formula & symmetry & method & result \\
\hline
LaAuO3 & R-3c & DFT-r2SCAN & unit cell volume (hexagonal axes, 30 atoms) 416.8 Å³ \\
AsB$_3$O$_6$ & C2, #5 & LAK & unit cell volume (20 atoms) 215.0 Å³ \\
CaNbVO$_6$ & Cm, #8 & DFT-r2SCAN & conventional cell volume 234.0 Å³; number of formula units Z 2 \\
Na$_2$Cd$_2$F$_4$BrCl & I4mm, #107 & DFT-PBEsol & cell volume V 394.9 Å³; number of formula units Z 2 \\
Sr2AuGa4Al3 & P-4m2 & DFT-r2SCAN & unit cell volume 211.5 Å³; number of atoms in the cell 10 \\
NiAuPd3Al & P-6m2 & PET-OMat-S (machine-learned potential) & unit cell volume 90.16 Å³; number of formula units Z 1; volume per atom 15.03 Å³ \\
LaFeN$_2$ & P3$_1$21, #152 & DFT-r2SCAN & cell volume (12 atoms) 177.1 Å³ \\
ZrTa2B6 & P6/mmm & DFT-r2SCAN & unit cell volume 85.23 Å³; number of atoms in the cell 9 \\
TaW$_3$Mo$_2$ & Cmm2, #35 & PET-MAD-S 1.6 (machine-learned potential) & unit cell volume 194.3 Å³; number of atoms in the cell 12; volume per atom 16.19 Å³ \\
Cs4YF7 & C2/m & DFT-r2SCAN & volume of the unit cell 616.1 Å³; number of formula units Z 2; volume per atom 25.67 Å³ \\
Mg$_4$GeSn & R$\bar{3}$m, #166 & PET-OMAD-S (machine-learned potential) & cell volume V (hexagonal axes) 422.1 Å³; number of formula units Z 3; volume per atom 23.45 Å³ \\
Cu$_2$Ti$_3$O$_7$ & C2/m, #12 & DFT-HSE06 & cell volume V 341.5 Å³; number of formula units Z 2 \\
V$_6$CrRu$_5$ & Immm, #71 & DFT-HSE06 & conventional cell volume (24 atoms) 309.1 Å³; volume per atom 12.88 Å³ \\
Pb$_4$HfTiO$_8$ & P$\bar{4}$b2, #117 & DFT-HSE06 & volume of the conventional unit cell 481.3 Å³; number of formula units Z 2 \\
Cd2Pb2ZnSe5 & R3m & DFT (LDA) & volume of the conventional unit cell (hexagonal axes) 888.0 Å³; number of atoms in the cell 30 \\
SrMg$_2$BiSb & Cmcm, #63 & SCAN+rVV10 & unit cell volume 591.8 Å³; number of atoms in the cell 20; volume per atom 29.59 Å³ \\
CuPd$_2$F$_6$ & P2$_1$/c, #14 & DFT-r2SCAN & unit-cell volume 235.1 Å³; number of atoms in the cell 18; volume per atom 13.06 Å³ \\
B2 TiRu & Pm-3m & PET-OMat-S (machine-learned potential) & volume of the unit cell 29.24 Å³; number of formula units Z 1 \\
MgPt$_4$AgSb & P4/mmm, #123 & MS-B86bl & volume of the conventional unit cell (Z = 1) 119.1 Å³ \\
MgSc$_2$Ti & Cmmm, #65 & HISS+SOC & cell volume 178.1 Å³; number of formula units Z 2 \\
NiPdGe & P4/nmm & DFT-r2SCAN & volume of the unit cell (6 atoms) 80.94 Å³; volume per atom 13.49 Å³ \\
WIr3 & Pm-3m & PET-OMAD-S (machine-learned potential) & unit cell volume (4 atoms) 57.36 Å³; volume per atom 14.34 Å³ \\
MgTiSb2O8 & Cmm2 & DFT-r2SCAN & cell volume V (24 atoms) 265.7 Å³ \\
RhPdNi$_2$Ge$_2$ & P4mm, #99 & r2SCAN+rVV10 & unit cell volume (Z = 1) 78.17 Å³; volume per atom 13.03 Å³ \\